Computed values

Q: What does r²SCAN give for Ta3Pt (Cmmm) (at 8 GPa)?
A: The length of lattice vector a is 3.552 Å, the cell parameter along the b axis is 4.323 Å, the lattice parameter c is 8.677 Å, the D_calc is 18.39 g cm⁻³, the mean nearest-neighbor separation is 2.744 Å and the ⟨dNN⟩ (Pt site, 14-fold coordination) is 2.941 Å.